K2Ce2InS6 (C2/m) by r²SCAN+rVV10 => spin polarisation of current 100 %
K4MnNp3Te8 (potassium manganese neptunium telluride) (R-3m) by r²SCAN+rVV10 => spin polarisation of current 100 %
Eu3Mn2CmO8 (Amm2) by r²SCAN+U => spin polarisation of current -88 %
Ba2U3S8 (C2/m) by r²SCAN+rVV10 => spin polarisation of current 100 %